- NaPb2 [P6/mmm]: r²SCAN crystallographic density D_x 8.10 g/cm3, E_hull (compound itself excluded from the hull) 29 meV per atom, E_coh 2.41 eV per atom, DOS at E_F 0.42 per eV per atom